compound	symmetry	theory	density of states within about 0.2 eV of the Fermi level [states/eV per atom]	Drude plasma energy (mean over directions) [eV]	Drude plasma energy (in the basal plane) [eV]	Drude plasma energy (along c) [eV]	resistivity times mean free path, ρλ (mean over directions) [10⁻¹⁶ Ω m²]	resistivity times mean free path, ρλ (in the basal plane) [10⁻¹⁶ Ω m²]
TiVB₄	P6/mmm	PBEsol	0.311	5.601	5.731	5.331	8.898	8.346